At the r2SCAN+U level, AlMo5O9 (P2/c) shows a unit cell volume of 667.8 Å³ and a number of formula units Z of 4.